DFT results

crystal  symmetry  method  index of refraction  birefringence  experiment
beta-K2CO3  C2/c  r2SCAN, of the electrons alone, at long wavelengths  1.514  0.123  K2CO3 (phase not stated): refractive index 1.531 (anisotropic crystal)